Compound	Space group	Method	Total spin moment [μB per formula unit]
B33 ZrAl	-	DFT-LDA	0.00
YCuSn2	P4/nmm	DFT (r2SCAN)	0.00
YTcSi$_{3}$	I4mm	DFT (r2SCAN)	0.00
Pt$_{4}$Ge$_{2}$As$_{3}$Se$_{3}$	P2$_{1}$	DFT (r2SCAN)	0.00